First-principles data

1. TiNbSn in #63: DFT (r2SCAN) 3d orbital population per Ti atom (occupied states) 2.9, E<sub>F</sub>-referenced center of mass of the occupied Ti 3d partial DOS -1.54 eV, 4d orbital population per Nb atom (occupied states) 4.4, E<sub>F</sub>-referenced center of mass of the occupied Nb 4d partial DOS -1.89 eV, 5s orbital population per Sn atom (occupied states) 1.3, E<sub>F</sub>-referenced center of mass of the occupied Sn 5s partial DOS -8.25 eV
2. CoMn<sub>3</sub>O<sub>8</sub> in #166: r2SCAN+U magnetization 0.90 T
3. K<sub>8</sub>ThMo<sub>6</sub>O<sub>24</sub> in #2: DFT (r2SCAN) main component V<sub>zz</sub> of the EFG tensor at Th 36.5 ×10²¹ V/m², thorium electric field gradient (EFG) asymmetry parameter 0.76, absolute value of the nuclear quadrupole coupling constant of thorium 2744 MHz, highest Th NQR frequency 755 MHz
4. Pt in place of Ni at the interface of NiSi0.5Ge0.5(010) on Si0.5Ge0.5(001), 1.62×10¹⁴ per cm²: hybrid DFT (HSE06) (remark: an idealized interface; the same calculation in r2SCAN failed its lab check) n-type Schottky barrier height 0.71 eV, Schottky barrier height to p-type material, φ<sub>Bp</sub> 0.21 eV
5. Nb<sub>6</sub>GaSb in #200: DFT (r2SCAN) imaginary dielectric function ε<sub>2</sub> (interband only) at 3 eV 22, imaginary dielectric function ε<sub>2</sub> (interband only) at 5 eV 11
6. Ca<sub>2</sub>MgAs<sub>2</sub> in #36: r2SCAN+rVV10 energy above the hull (EAH) 0.0 meV atom⁻¹, cohesive energy per atom 3.74 eV atom⁻¹, ρ<sub>calc</sub> 3.38 g/cc
7. SrMn<sub>2</sub>Bi<sub>2</sub> in #164: hybrid DFT (HSE06) magnetic moment 0.00 μ_B/atom
8. TbB3O6 in Pbcn: r2SCAN, Reuss's bound at 300 K bulk modulus (Reuss bound) at room temperature calculated with r²SCAN 124.0 GPa